First-principles data

1. ScV2B6 (space group P6/mmm): PBEsol+DMFT Sommerfeld constant 8.199 mJ/(mol K²)
2. Ca2MnIr4Ge3 (space group P-4m2): r2SCAN E above hull 5 meV atom⁻¹, cohesive energy per atom 5.44 eV atom⁻¹, density of states at the Fermi level 0.33 per eV per atom, unrenormalized Sommerfeld coefficient γ_0 7.7 mJ/(mol K²), density 10.41 g/cm^3, spin-orbit-corrected formation energy per atom -0.662 eV atom⁻¹